DFT results

VAuGa (space group P-62m) was studied in DFT-LDA (remark: not the ground state), where its net magnetic moment μ equals 0.64 Bohr magnetons per atom.